- Cd4As2I3 (space group Pa-3): B3LYP unit-cell volume 2454 Å³, number of formula units Z 8
- rhombohedral Ca₂Ge₃O₈ (space group R-3m): HSE06 unit cell volume (hexagonal axes) 454.7 Å³, number of atoms in the cell 39